Calculated properties

Calculations on Ga3Al2P3Sb2 (space group Imm2) with PET-OMat-S (machine-learned potential) yield an elastic Debye temperature of 346.2 K. Calculations on rhombohedral CsRbSn2O3 (space group R-3m) with PBEsol yield an elastic Debye temperature of 226.6 K.